Computed values

Formula & Space group & Theory & Energy of mixing from La5Ta2O12 and Y5Ta2O12 in the C2/m structure [meV/atom] \\
\hline
monoclinic La$_2$Y$_3$Ta$_2$O$_{12}$ & C2/m & r²SCAN+D3(BJ)-ATM & 24.90 \\